r2SCAN predicts that hexagonal BaNdO(BO₃) (P6̄m2) has a conventional cell volume of 107.0 Å³, a number of formula units Z of 1 and a volume per atom of 15.28 Å³.
r²SCAN+D3(BJ) predicts that monoclinic HfZr₃S₈ (Cm) has a unit-cell volume of 548.1 Å³ and a number of formula units Z of 2.
HISS gives Hf3Zr2RuN6 (P3m1) a unit cell volume (Z = 1) of 142.3 Å³.
optB86b-vdW gives δ′-niobium nitride (P6₃/mmc) a cell volume V (Z = 2) of 42.43 Å³.
r2SCAN predicts that Hf5Zr3N2 (Ibam) has a cell volume V of 742.4 Å³, a number of formula units Z of 4 and a volume per atom of 18.56 Å³.
PET-MAD-S 1.6 (machine-learned potential) gives orthorhombic Ir₃Pt (Imm2) a volume of the unit cell of 116.6 Å³ and a number of formula units Z of 2.
MACE-MPA-0 (machine-learned potential) predicts that monoclinic Co₅Ni₄Cu₂Ag (Cm) has a unit cell volume of 281.4 Å³ and a number of formula units Z of 2.
PBEsol predicts that tetragonal Pt₄BP (P4/mmm) has a volume of the conventional unit cell of 84.10 Å³, a number of formula units Z of 1 and a volume per atom of 14.02 Å³.
HSE06 predicts that orthorhombic K₂CaH₃F (Immm) has a volume of the unit cell (Z = 2) of 274.5 Å³.
PET-MAD-S 1.6 (machine-learned potential) gives L12 Ag₃In a unit cell volume (4 atoms) of 73.76 Å³.
MACE-MPA-0+D3(BJ) (machine-learned potential) predicts that monoclinic HgPtCl₆ (C2/m) has a unit-cell volume (Z = 2) of 400.0 Å³ and a volume per atom of 25.00 Å³.
PBEsol gives orthorhombic Co₂ZnSi (Cmmm) (remark: doubtful: it relaxed to a cell whose proportions differ from the given one's by over 8%) a cell volume of 86.32 Å³ and a number of formula units Z of 2.
r2SCAN predicts that triclinic La₄Y₃AlO₁₂ (P1̄) has a unit cell volume (20 atoms) of 285.0 Å³.
PET-OMat-S (machine-learned potential) predicts that MnBi (P63/mmc) has a conventional cell volume (Z = 2) of 92.63 Å³.
r2SCAN gives monoclinic Sr₄Ta₂₅O₄₀ (P2/m) a volume of the conventional unit cell of 879.1 Å³ and a number of atoms in the cell of 69.
r2SCAN gives Sc2Hf2Ir3 (C2/m) a conventional cell volume (14 atoms) of 265.6 Å³ and a volume per atom of 18.97 Å³.
LAK predicts that tetragonal CoAgSn₄ (P4/mmm) has a volume of the unit cell of 146.0 Å³ and a number of atoms in the cell of 6.
HSE06 predicts that hexagonal SrPt₂Cd₃ (P6/mmm) has a unit cell volume of 133.7 Å³ and a number of formula units Z of 1.
r²SCAN+D3(BJ) gives Nb3MoS8 (R3m) a unit cell volume (hexagonal axes) of 681.7 Å³ and a number of formula units Z of 3.
r²SCAN+rVV10 gives YAlS3 (Ama2) a unit cell volume of 506.8 Å³ and a number of atoms in the cell of 20.
r2SCAN predicts that NbAs2 (C2/m) has a cell volume (12 atoms) of 218.6 Å³.
r2SCAN gives orthorhombic MnCoGe a unit cell volume (Z = 4) of 155.8 Å³.
revPBE predicts that cubic rubidium auride (Pm3̄m) has a unit cell volume of 72.96 Å³, a number of atoms in the cell of 2 and a volume per atom of 36.48 Å³.
r2SCAN predicts that cubic Ti₃WC₄ (Pm3̄m) has a volume of the unit cell (8 atoms) of 80.80 Å³.
PBEsol predicts that tetragonal Cu₂InAlTe₄ (I4̄) has a conventional cell volume of 453.8 Å³, a number of atoms in the cell of 16 and a volume per atom of 28.36 Å³.
r2SCAN gives tetragonal Ba₂S₃ (I4₁md) a volume of the conventional unit cell of 583.4 Å³ and a number of atoms in the cell of 20.
HSE06 gives Pu3Si2 (P4/mbm) a cell volume V (Z = 2) of 245.0 Å³.
r2SCAN predicts that tetragonal Sc₃Si₂ (P4/mbm) has a volume of the unit cell (Z = 2) of 193.8 Å³.
RPBE predicts that trigonal Cd₃ZnS₂Se₂ (P3m1) has a unit cell volume of 216.9 Å³ and a number of formula units Z of 1.
PBEsol gives PtTe (R3m) a conventional cell volume (hexagonal axes) of 397.6 Å³ and a number of formula units Z of 9.
r2SCAN gives tetragonal HfZrAu₂Ge₄ (P4mm) a unit cell volume of 143.8 Å³ and a number of formula units Z of 1.
PBEsol gives tetragonal aluminum tantalate (I4̄m2) a unit cell volume of 137.7 Å³ and a number of formula units Z of 2.